Simulation summary

Fd-3m YRh2(100) on F-43m ZnS(100), fit 2 by r2SCAN+rVV10 → closest atomic contact across the interface 2.40 angstrom, interface dipole (ID) -2.99 eV
GaCr$_{3}$Se$_{5}$ (space group C2/m) by r²SCAN → opposite-spin valence band edge below the VBM 0.49 eV, CBM offset between the two spin channels 0.74 eV
LuTaAs$_{2}$ (space group P6$_{3}$/mmc) by SevenNet-0 (machine-learned potential) → lowest ω$_{opt}$(Γ) (< 0 if imaginary) 48.41 cm-1
Li2Sr3GeTe2 (space group P-3m1) by r2SCAN+rVV10 → calculated band gap E$_{g}$ 0.00 eV
BaCaAuZn (space group Amm2) by r²SCAN → imaginary part of the interband dielectric function at 3 eV 5.4, imaginary part of the interband dielectric function at 5 eV 4.2
YPt$_{5}$Si (space group P4/mmm) by r²SCAN → Fermi-level DOS projected onto Y 4d orbitals (per eV per Y atom) 0.12, Fermi-level DOS projected onto Pt 5d orbitals (per eV per Pt atom) 0.18, Fermi-level DOS projected onto Si 3p orbitals (per eV per Si atom) 0.11
BiIn2TeO8 (space group Cmmm) by r²SCAN → worst-axis ρ$_{0λ}$ 886 ×10⁻¹⁶ Ω m²
CaMgAl (space group Amm2) by r²SCAN (remark: metallic, and in good metals electrons carry most of the heat) → B/G 1.30, longitudinal sound velocity v$_{L}$ 6.48 km s⁻¹, shear wave velocity 3.99 km s⁻¹, mean acoustic wave velocity 4.40 km s⁻¹, Debye temperature θ$_{D}$ 453 K, minimum lattice thermal conductivity 0.96 W/mK
CsCuAm$_{2}$S$_{4}$ (space group Cmcm) by r2SCAN+rVV10 → bare plasma frequency ω$_{pl}$ 1.35 eV, RMS Fermi velocity 1.70 ×10⁵ m/s, resistivity–mean free path product (ρλ) 49.4 ×10⁻¹⁶ Ω m², ω$_{p}$,min 0.88 eV, ω$_{p}$,max 1.64 eV, best-axis ρλ 36.0 ×10⁻¹⁶ Ω m²
Y$_{2}$RuZnB (space group P4/mmm) by r2SCAN+SOC (remark: doubtful: it includes the strain energy of another functional's geometry) → heat of formation -0.34 eV per atom
CaAl$_{2}$SiO$_{6}$ (space group Cc) by r²SCAN → average volume per atom 10.5 A^3/atom
GaAlB2As4 (space group Amm2) by HSE → lowest ω$_{opt}$(Γ) (< 0 if imaginary) 82.65 cm-1
LaAlSi$_{2}$ (space group P$\bar{3}$m1) by r²SCAN → mean on-site interatomic force constant (IFC) for La 106 N/m, mean on-site interatomic force constant (IFC) for Al 115 N/m, mean on-site interatomic force constant (IFC) for Si 128 N/m
CoPdSi4 (space group R-3m), (11-20) surface, 3.9 Å film by GGA-PBEsol → calculated band gap E$_{g}$ 0.00 eV
L10 VPt, at 600 K by r²SCAN → median velocity of phonons carrying heat along the best-conducting direction 2.2 km s⁻¹, median heat-carrier lifetime in the most thermally conductive direction 4.9 ps
Sc$_{11}$Mg$_{13}$ (space group Cmmm) by r²SCAN → magnetic moment 0.02 μ_B/atom
Sc12Ni5Al (space group Immm) by r²SCAN → 3d-projected electron count per Sc site in the occupied bands 1.9, scandium 3d band centre (filled states only, Fermi level at zero) -1.47 eV, 3d-projected electron count per Ni site in the occupied bands 8.9, nickel 3d band centre (filled states only, Fermi level at zero) -2.31 eV, 3p-projected electron count per Al site in the occupied bands 3.0, aluminum 3p band centre (filled states only, Fermi level at zero) -1.74 eV
Ag$_{2}$B$_{2}$TeS$_{2}$Se (space group C2), +2.4% biaxial strain in the (001) plane by GGA-PBEsol → total energy per atom referenced to zero strain 6.570 meV/atom, mean in-plane normal stress in the tension-positive convention 2.362 GPa
silicon disulfide (SiS$_{2}$) (space group P$\bar{3}$1c) by r2SCAN+D4 → heat of formation -0.65 eV per atom [measured: SiS2 (Ibam): formation enthalpy -250.6 kJ/mol (298 K)]
WCr2 (space group Fd-3m) by r²SCAN → optical reflectivity R at 450 nm 60 %, optical reflectivity R at 550 nm 62 %, optical reflectivity R at 633 nm 60 %, optical reflectivity R at 650 nm 60 %
Ni3Sb2Te2 (space group Cm) by GGA-PBEsol → magnetic moment 0.00 μ_B/atom
Na$_{3}$LiNp$_{2}$O$_{6}$ (space group C2/m) by r2SCAN+U → Np–O nearest-neighbor distance 2.25 angstrom, Li–O nearest-neighbor distance 2.39 angstrom, Na–O nearest-neighbor distance 2.41 angstrom
Ti$_{2}$MnSi$_{2}$ (space group Immm) by r²SCAN → ⟨μ$_{spin}$(Mn)⟩ including induced moments 2.68 μB
Fm$\bar{3}$m Ni(111) on top of I4/mmm WSi$_{2}$(101) by r2SCAN+rVV10 → work of interfacial separation 4.32 J/m2, closest atomic contact across the interface 2.14 angstrom, contact potential difference -0.12 eV
tetragonal bismuth oxide iodide (space group P4/nmm), on the r2SCAN+rVV10 structure by DD-RSH-CAM with spin-orbit coupling → calculated band gap E$_{g}$ 2.20 eV [measured: band gap 1.8 eV (PbFCl type, approximate)]
(001) YPdSi surface (space group Pmmn), Pd termination above Si by r²SCAN → Δz of surface Pd (positive away from the slab center) -0.23 angstrom
ThCo2As2 (space group P4/nmm) by r²SCAN → shear elastic modulus 80.7 GPa, E 207 GPa, Poisson's ratio ν 0.28, ρ$_{calc}$ 10.2 g cm⁻³, bulk modulus −V(∂P/∂V) 158 GPa, universal anisotropy index A^U 0.10
Ca$_{6}$Bi$_{2}$P (space group P2$_{1}$/c) by HSE → calculated band gap E$_{g}$ 0.00 eV
AgPt$_{2}$Se$_{3}$ (space group P$\bar{3}$m1), at 300 K by r²SCAN → cubic-to-harmonic force ratio in percent at classical thermal displacements 18, percent of heat-carrying phonon scattering due to four-phonon processes 18, off-diagonal contribution to lattice thermal conductivity in percent 7
ordered SnSe$_{1.25}$S$_{0.75}$ (space group Cm) by HSE → heat of formation -0.39 eV per atom
1T-tin diselenide (space group P$\bar{3}$m1), conduction-band electrons by PBEsol on HSE06 bands → 300 K charge-carrier drift mobility parallel to the a-axis 100 cm²/Vs, c-axis drift mobility (300 K) 75 cm²/Vs
Gd$_{5}$Pd$_{2}$O$_{12}$ (space group C2/m) by r²SCAN → saturation magnetic polarisation J$_{s}$ 1.53 T, spin polarization at E$_{F}$ 98 %